DFT results

| compound | space group | theory | elastic stiffness constant C46 [GPa] |
|---|---|---|---|
| Ba2BiNdO6 | C2/m, #12 | DFT-r2SCAN | -11.1 |